First-principles data

r²SCAN run on barium squarate (#140), at 600 K finished: median heat-carrier speed = 2.4 km/s
r²SCAN run on RbGdO₂ (#166), at 300 K finished: κ-weighted median phonon group velocity for transport along the most conductive direction = 1.9 km/s, median lifetime of phonons carrying heat along the best-conducting direction = 7.8 ps
r²SCAN run on zinc selenite (#14), at 300 K finished: κ-weighted median phonon group velocity for transport along the most conductive direction = 1.8 km/s, median lifetime of phonons carrying heat along the best-conducting direction = 9.1 ps
r²SCAN run on Ca2TaWN5 (Cmc21), at 600 K finished: κ-weighted median phonon group velocity for transport along the most conductive direction = 2.2 km/s, median lifetime of phonons carrying heat along the best-conducting direction = 1.5 ps